When defect chalcopyrite cadmium indium selenide is calculated with DFT (r2SCAN), the conventional cell volume (Z = 2) is 411.6 Å³ and the volume per atom is 29.40 Å³.
We ran DFT (PBEsol) on ordered Cd$_2$Sn$_{0.5}$Si$_{0.5}$O$_4$ (No. 10) and found that its volume of the conventional unit cell is 165.9 Å³ and its number of atoms in the cell is 14.
When Ti$_6$MoRh$_5$ intermetallic (No. 65) is calculated with DFT (r2SCAN), the cell volume V is 355.2 Å³ and the number of formula units Z is 2.
We ran DFT-LDA on Sn6O (P-31m) and found that its conventional cell volume is 161.3 Å³, its number of formula units Z is 1 and its volume per atom is 23.05 Å³.
When Zr6C5 (C2/m) is calculated with DFT (r2SCAN), the cell volume is 315.5 Å³ and the number of atoms in the cell is 22.
When KAgPbF6 (P312) is calculated with DFT (r2SCAN), the unit cell volume (Z = 1) is 169.2 Å³.
When the hafnium niobium carbide HfNbC$_2$ (No. 123) is calculated with DFT (PBEsol), the unit cell volume (4 atoms) is 46.27 Å³.
We ran DFT (r2SCAN) on YGa$_2$ intermetallic (No. 191) and found that its unit-cell volume (3 atoms) is 62.46 Å³ and its volume per atom is 20.82 Å³.
We ran r2SCAN+rVV10 on YCs$_2$BiSeS$_3$ (No. 6) and found that its volume of the unit cell (8 atoms) is 241.9 Å³.
When SrCuGa$_3$ intermetallic (No. 107) is calculated with DFT (r2SCAN), the cell volume is 196.1 Å³ and the number of atoms in the cell is 10.
We ran MACE-MPA-0 (machine-learned potential) on Al$_3$N$_2$P (No. 156) and found that its conventional cell volume (6 atoms) is 81.28 Å³ and its volume per atom is 13.55 Å³.
We ran DFT (PBEsol) on Na3Li3P2 (Pmmm) and found that its cell volume is 203.2 Å³ and its number of formula units Z is 1.
We ran PET-OMat-S (machine-learned potential) on La$_2$Cu$_2$Sn intermetallic (No. 71) and found that its conventional cell volume (Z = 2) is 238.6 Å³ and its volume per atom is 23.86 Å³.
When tetragonal WO3 (P4/ncc) is calculated with DFT (PBE), the cell volume (16 atoms) is 227.3 Å³.
We ran HSE06+D3 on Ag$_4$BiSb$_3$O$_4$S$_4$ (No. 107) and found that its unit cell volume is 533.9 Å³, its number of formula units Z is 2 and its volume per atom is 16.68 Å³.
We ran rVV10 on the niobium molybdenum selenide NbMoSe$_4$ (No. 51) and found that its conventional cell volume is 264.4 Å³ and its number of atoms in the cell is 12.
When VMo3S8 (Pm) is calculated with rVV10, the unit cell volume (12 atoms) is 221.2 Å³.
When the lanthanum yttrium phosphide LaY$_5$P$_6$ (No. 12) is calculated with DFT (r2SCAN), the cell volume V (Z = 2) is 570.7 Å³.
When the calcium gold palladium germanide CaAuPdGe$_2$ (No. 119) is calculated with DFT (PBEsol), the unit cell volume (10 atoms) is 192.1 Å³ and the volume per atom is 19.21 Å³.
When InAl4Sb2As3 (I-4m2) is calculated with DFT (PBEsol), the volume of the unit cell is 526.2 Å³, the number of formula units Z is 2 and the volume per atom is 26.31 Å³.
When In$_2$Al$_2$NSb$_3$ (No. 25) is calculated with PET-OMat-S (machine-learned potential), the unit cell volume is 211.6 Å³, the number of formula units Z is 1 and the volume per atom is 26.45 Å³.
When Ca2Ni (Cmcm) is calculated with DFT (r2SCAN), the conventional cell volume is 340.0 Å³, the number of atoms in the cell is 12 and the volume per atom is 28.33 Å³.
When Al$_2$BP$_2$O$_8$(PO$_4$) (No. 82) is calculated with DFT (r2SCAN), the unit cell volume is 471.6 Å³ and the number of atoms in the cell is 36.
We ran DFT (r2SCAN) on Cs$_2$YbBrCl$_3$ (No. 12) and found that its cell volume (Z = 2) is 514.7 Å³ and its volume per atom is 36.76 Å³.
We ran DFT (r2SCAN) on Na$_7$EuGa$_6$AlGe$_5$O$_{24}$(BH$_4$)$_2$ (No. 1) and found that its unit cell volume is 763.6 Å³ and its number of atoms in the cell is 54.
We ran hybrid DFT (HSE06) on the calcium lanthanum aluminum sulfide CaLaAl$_3$S$_7$ (No. 4) and found that its cell volume V is 569.0 Å³ and its number of formula units Z is 2.
We ran MACE-MPA-0 (machine-learned potential) on ordered Ge$_{0.25}$Si$_{0.75}$O$_2$ (No. 65) and found that its cell volume is 203.7 Å³ and its number of atoms in the cell is 24.
When Cs$_2$SeI$_6$ (No. 225) is calculated with r2SCAN+rVV10, the unit cell volume is 1502 Å³ and the number of formula units Z is 4.
When chalcopyrite CdGeAs2 (I-42d) is calculated with SevenNet-l3i5+D3(BJ) (machine-learned potential), the volume of the conventional unit cell (Z = 4) is 404.7 Å³.
We ran PET-OMat-S (machine-learned potential) on ordered Hf$_{0.5}$Ti$_{0.5}$Ge$_{0.5}$Si$_{1.5}$ (No. 5) and found that its volume of the conventional unit cell is 188.9 Å³ and its number of atoms in the cell is 12.
When the zirconium molybdenum ruthenium arsenide ZrMoRu$_2$As$_2$ (No. 11) is calculated with DFT (PBEsol), the conventional cell volume is 183.1 Å³ and the number of atoms in the cell is 12.
When GaAl$_2$As$_2$Sb (No. 8) is calculated with MACE-MPA-0+D3(BJ) (machine-learned potential), the volume of the conventional unit cell (Z = 2) is 294.7 Å³.